{"compound": "Sn4GeTe5", "space_group": "I4", "method": "PET-OMat-S (machine-learned potential)", "conventional cell volume [Å³]": 642.6, "number of formula units Z": 2, "volume per atom [Å³]": 32.13}
{"compound": "Mg2SnMoSe6", "space_group": "P1", "method": "r2SCAN+rVV10", "unit cell volume (80 atoms) [Å³]": 1885}
{"compound": "strontium subnitride", "space_group": "R-3m", "method": "r2SCAN+D3(BJ)", "unit cell volume (hexagonal axes) [Å³]": 263.1, "number of formula units Z": 3, "volume per atom [Å³]": 29.23}
{"compound": "K2CuGaP2", "space_group": "P42/m", "method": "HSE06", "cell volume (12 atoms) [Å³]": 308.6}
{"compound": "Ti2VZn", "space_group": "Cmmm", "method": "PBEsol", "unit-cell volume (Z = 2) [Å³]": 118.7}
{"compound": "TiRu2", "space_group": "P63/mmc", "method": "r2SCAN", "volume of the unit cell (Z = 4) [Å³]": 180.7, "volume per atom [Å³]": 15.06}
{"compound": "Sn5C7Si4", "space_group": "P3m1", "method": "rSCAN", "unit-cell volume (16 atoms) [Å³]": 244.2, "volume per atom [Å³]": 15.26}
{"compound": "Zr2Sn", "space_group": "Pnma", "method": "r2SCAN+SOC", "unit cell volume [Å³]": 268.0, "number of formula units Z": 4}